DFT results

According to DFT (PBEsol), PbVO5SeF in Pbca, no. 61 has a cell volume V (72 atoms) of 1030 Å³.

According to DFT-LDA, Sr2PdHgO4 in P4/mmm has a cell volume V (Z = 1) of 132.0 Å³.

At the DFT (r2SCAN) level, Sn3AuIr4La2 in P-4m2, no. 115 shows a cell volume V of 215.7 Å³ and a number of formula units Z of 1.

At the DFT (r2SCAN) level, Zr4BaSi2 in Pbcm, no. 57 shows a cell volume V (Z = 8) of 1417 Å³.

At the TM level, RhHfSi2 in Pmn21, no. 31 shows a cell volume V of 118.1 Å³ and a number of formula units Z of 2.

According to r2SCAN+D3(BJ), MgSnO2 in P4mm, no. 99 has a cell volume V (4 atoms) of 68.89 Å³.

According to r2SCAN+D3(BJ), I2Br in C2, no. 5 has a cell volume V of 485.8 Å³ and a number of atoms in the cell of 12.

According to DFT (r2SCAN), Zr3HfP4 in P-3m1, no. 164 has a cell volume V of 295.9 Å³ and a number of formula units Z of 2.

At the DFT (PBEsol) level, LaCaSe2 in P4/mmm, no. 123 shows a cell volume V (4 atoms) of 105.7 Å³.

According to PET-MAD-S 1.6 (machine-learned potential), CuPt-ordered GaP0.5As0.5 has a cell volume V (hexagonal axes, 12 atoms) of 257.9 Å³ and a volume per atom of 21.49 Å³.

At the DFT (r2SCAN) level, Y2Mg2Zn in I4/mmm shows a cell volume V of 247.1 Å³, a number of formula units Z of 2 and a volume per atom of 24.71 Å³.

At the DFT (PBE) level, GaNiDy3Se7 in P63, no. 173 shows a cell volume V of 561.8 Å³, a number of formula units Z of 2 and a volume per atom of 23.41 Å³.

According to DFT (PBEsol), SnPbZr6 in Pm-3, no. 200 has a cell volume V of 174.6 Å³, a number of atoms in the cell of 8 and a volume per atom of 21.83 Å³.

According to DFT (PBEsol), Sn2ZrSr3O9 in Cmmm, no. 65 has a cell volume V (Z = 2) of 409.7 Å³ and a volume per atom of 13.66 Å³.

At the rigid-ion Morse (force field) level, alpha-quartz silicon(IV) oxide shows a cell volume V of 114.1 Å³, a number of formula units Z of 3 and a volume per atom of 12.68 Å³.

At the r2SCAN+rVV10 level, AlSrSi in P-6m2, no. 187 shows a cell volume V of 74.04 Å³ and a number of formula units Z of 1.

At the DFT (r2SCAN) level, MnMg2LuH8 in P-3m1, no. 164 shows a cell volume V of 98.40 Å³ and a number of formula units Z of 1.

At the MACE-MPA-0 (machine-learned potential) level, α-PbO2-type germanium oxide shows a cell volume V (12 atoms) of 114.7 Å³.

At the DFT (PBEsol) level, SnZrS3Se in C2/m, no. 12 shows a cell volume V of 569.8 Å³ and a number of atoms in the cell of 24.

At the r2SCAN+rVV10 level, Zr2SiSe6 in P21/c, no. 14 shows a cell volume V of 931.3 Å³ and a number of formula units Z of 4.

At the DFT (r2SCAN) level, Mo3Nb2Ta in P4/mmm, no. 123 shows a cell volume V of 99.92 Å³ and a number of formula units Z of 1.

According to AM05, MoAl in P4/mmm has a cell volume V of 30.03 Å³ and a number of atoms in the cell of 2.

At the PBE0 level, Ca5B3O9F in Cm, no. 8 shows a cell volume V of 455.4 Å³, a number of formula units Z of 2 and a volume per atom of 12.65 Å³.

At the hybrid DFT (HSE06) level, Be2MgN2 in P-3m1, no. 164 shows a cell volume V of 37.60 Å³ and a number of formula units Z of 1.